First-principles data

When cubic Cr$_{2}$Al$_{3}$Y$_{3}$O$_{12}$ [Ia$\bar{3}$d] is calculated with r2SCAN meta-GGA, the rigidity modulus is 99 GPa and the Young's modulus of elasticity is 253 GPa. We ran r2SCAN meta-GGA on Sc4Mg5Pd2 [P2/m] and found that its rigidity modulus is 22.2 GPa, its Young's modulus of elasticity is 58.4 GPa, its Poisson ratio is 0.32, its theoretical density is 3.51 g/cc, its bulk modulus is 51.7 GPa and its universal anisotropy factor A$_{U}$ is 0.91. When tetragonal Al$_{2}$InPd$_{5}$ [I4/mmm] is calculated with DFT (PBEsol), the rigidity modulus is 52 GPa and the Young's modulus of elasticity is 142 GPa. We ran r2SCAN+U on monoclinic FeMnGdSrO$_{6}$ [P2$_{1}$] and found that its rigidity modulus is 97 GPa and its Young's modulus of elasticity is 246 GPa. We ran r2SCAN+rVV10 on hexagonal PtY$_{6}$Te$_{2}$ [P$\bar{6}$2m] and found that its rigidity modulus is 32.6 GPa, its Young's modulus of elasticity is 84.0 GPa, its Poisson ratio is 0.29, its theoretical density is 6.74 g/cc, its bulk modulus is 66.1 GPa and its universal anisotropy factor A$_{U}$ is 0.94. When tetragonal Au$_{3}$Sc$_{2}$ [I4/mmm] is calculated with r2SCAN meta-GGA, the rigidity modulus is 43.7 GPa, the Young's modulus of elasticity is 117 GPa, the Poisson ratio is 0.34, the theoretical density is 12 g/cc, the bulk modulus is 122 GPa and the universal anisotropy factor A$_{U}$ is 1.1. When tetragonal PdBa$_{2}$O$_{2}$F$_{2}$ [I4/mmm] is calculated with r2SCAN meta-GGA, the rigidity modulus is 40 GPa and the Young's modulus of elasticity is 104 GPa. When monoclinic Ce$_{2}$SrK$_{3}$S$_{6}$ [C2/m] is calculated with r2SCAN+rVV10, the rigidity modulus is 25.2 GPa, the Young's modulus of elasticity is 62.9 GPa, the Poisson ratio is 0.25, the theoretical density is 3.38 g/cc, the bulk modulus is 41.2 GPa and the universal anisotropy factor A$_{U}$ is 0.51. We ran r2SCAN meta-GGA on orthorhombic FeCrP [Pnma] and found that its rigidity modulus is 145 GPa, its Young's modulus of elasticity is 344 GPa, its Poisson ratio is 0.19, its theoretical density is 6.71 g/cc, its bulk modulus is 182 GPa and its universal anisotropy factor A$_{U}$ is 0.05. We ran r2SCAN meta-GGA on MgZrCo [Cmcm] and found that its rigidity modulus is 28.9 GPa, its Young's modulus of elasticity is 76.1 GPa, its Poisson ratio is 0.32, its theoretical density is 5.20 g/cc, its bulk modulus is 68.4 GPa and its universal anisotropy factor A$_{U}$ is 7.1. When orthorhombic HfSc$_{22}$EuTe$_{12}$Se$_{24}$ [Pmm2] is calculated with r2SCAN+rVV10, the rigidity modulus is 31 GPa and the Young's modulus of elasticity is 76 GPa. When monoclinic AlCsTe$_{3}$ [P2$_{1}$/c] is calculated with r2SCAN meta-GGA, the rigidity modulus is 4 GPa and the Young's modulus of elasticity is 11 GPa. We ran r2SCAN+rVV10 on rhombohedral In$_{7}$P$_{5}$S$_{3}$ [R3m] and found that its rigidity modulus is 27 GPa and its Young's modulus of elasticity is 70 GPa. When rhombohedral Sn$_{3}$Si$_{2}$O$_{25}$P$_{6}$ [R$\bar{3}$] is calculated with r2SCAN meta-GGA, the rigidity modulus is 47 GPa and the Young's modulus of elasticity is 113 GPa. When monoclinic Na$_{6}$H$_{5}$F [C2/m] is calculated with r2SCAN meta-GGA, the rigidity modulus is 23.3 GPa, the Young's modulus of elasticity is 54.8 GPa, the Poisson ratio is 0.17, the theoretical density is 1.67 g/cc, the bulk modulus is 28.0 GPa and the universal anisotropy factor A$_{U}$ is 0.03. When monoclinic ordered W$_{0.6}$Mo$_{0.4}$O$_{3}$ [P2$_{1}$/m] is calculated with r2SCAN+U+rVV10, the rigidity modulus is 57 GPa and the Young's modulus of elasticity is 136 GPa.